{"formula": "(2-1-11)-oriented Ni2Rh7 surface", "sg": "No. 162", "xc": "DFT-r2SCAN", "work function [eV]": 5.04}
{"formula": "(10-10)-oriented AsTe2 surface", "sg": "No. 164", "case": "14.3 Å slab", "xc": "DFT-HSE06", "work function [eV]": 4.67}
{"formula": "(110)-oriented Nb2CrB2 surface", "sg": "No. 127", "case": "half a plane of Nb termination above B", "xc": "DFT-r2SCAN", "work function [eV]": 3.46}
{"formula": "(20-1)-oriented BaNiIn surface", "sg": "No. 12", "case": "Ba termination above In", "xc": "DFT-r2SCAN", "work function [eV]": 1.94}
{"formula": "(010)-oriented PdNiTe surface", "sg": "No. 62", "case": "7.5 Å slab", "xc": "TM", "work function [eV]": 4.72}
{"formula": "(100)-oriented Y2Cr2Si2C surface", "sg": "No. 12", "case": "half a plane of Y termination above Si", "xc": "DFT-r2SCAN", "work function [eV]": 3.49}
{"formula": "(100)-oriented Au3InGaSb surface", "sg": "No. 11", "case": "7.7 Å slab", "xc": "DFT-HSE06", "remark": "doubtful: the k-mesh, or the interpolation on it, may be too coarse", "work function [eV]": 4.32}
{"formula": "(100)-oriented Ru2HfSi surface", "sg": "No. 225", "case": "half a plane of Ru termination above HfSi", "xc": "DFT-r2SCAN", "work function [eV]": 3.38}
{"formula": "(100)-oriented Zr6In2N surface", "sg": "No. 225", "case": "Zr4N termination above Zr2In2", "xc": "DFT-r2SCAN", "work function [eV]": 3.96}
{"formula": "(001)-oriented germanium ditelluride surface", "sg": "No. 15", "case": "Ge termination above Te", "xc": "r²SCAN+rVV10", "work function [eV]": 5.22}
{"formula": "(011)-oriented La2NiRhGe4 surface", "sg": "No. 38", "case": "La termination above Ge and Ni", "xc": "DFT-r2SCAN", "work function [eV]": 3.04}
{"formula": "(010)-oriented NbW3Mo surface", "sg": "No. 42", "case": "6.7 Å slab", "xc": "DFT-r2SCAN", "work function [eV]": 4.81}
{"formula": "Cr2Ru3Al", "sg": "P-3m1", "case": "(01-14) surface", "xc": "DFT-PBEsol", "work function [eV]": 4.46}
{"formula": "Y3NiCu2Al3", "sg": "P-62m", "case": "(10-10) surface, 6.0 Å film", "xc": "DFT (LDA)", "work function [eV]": 2.55}
{"formula": "(10-10)-oriented Mg3Au surface", "sg": "No. 165", "case": "Mg termination above MgAu", "xc": "DFT-r2SCAN", "work function [eV]": 3.91}
{"formula": "(101)-oriented YPt5Al2 surface", "sg": "No. 139", "case": "half a plane of Y termination above Pt", "xc": "DFT-r2SCAN", "work function [eV]": 3.75}